At the DFT (r2SCAN) level, BaCaZnS3 in Cmcm (remark: elastically unstable) shows an elastic modulus c44 of -6.2 GPa, an elastic modulus c55 of 32.0 GPa and an elastic modulus c66 of 36.7 GPa. At the DFT (r2SCAN) level, Y(SO4)(OH) in P21/c shows an elastic modulus c11 of 153 GPa, an elastic modulus c12 of 55.8 GPa, an elastic modulus c13 of 55.7 GPa, an elastic modulus c22 of 97.3 GPa, an elastic modulus c23 of 23.5 GPa and an elastic modulus c33 of 142 GPa. At the r2SCAN+rVV10 level, Ta2IrS6 in C2/m shows an elastic modulus c44 of 58.5 GPa, an elastic modulus c55 of 12.2 GPa, an elastic modulus c66 of 12.9 GPa, an elastic modulus c15 of -1.7 GPa, an elastic modulus c25 of 2.7 GPa and an elastic modulus c35 of 21.7 GPa. At the DFT (r2SCAN) level, Fe3Ir in P4/mmm shows an elastic modulus c11 of 370 GPa, an elastic modulus c12 of 115 GPa, an elastic modulus c13 of 164 GPa, an elastic modulus c33 of 338 GPa, an elastic modulus c44 of 138 GPa and an elastic modulus c66 of 60.6 GPa. At the DFT (r2SCAN) level, PdGa3 in Cmcm shows an elastic modulus c44 of 28.8 GPa, an elastic modulus c55 of 70.1 GPa and an elastic modulus c66 of 13.8 GPa. According to DFT (r2SCAN), BiAlS2 in P2/c has an elastic modulus c46 of -4.8 GPa. According to DFT (r2SCAN), Pd6InSn in P4/mmm has an elastic modulus c11 of 192 GPa, an elastic modulus c12 of 149 GPa, an elastic modulus c13 of 149 GPa, an elastic modulus c33 of 193 GPa, an elastic modulus c44 of 72.0 GPa and an elastic modulus c66 of 71.7 GPa. At the DFT (r2SCAN) level, PtSn4 in Ccce shows an elastic modulus c11 of 136 GPa, an elastic modulus c12 of 47.8 GPa, an elastic modulus c13 of 39.1 GPa, an elastic modulus c22 of 108 GPa, an elastic modulus c23 of 45.7 GPa and an elastic modulus c33 of 130 GPa.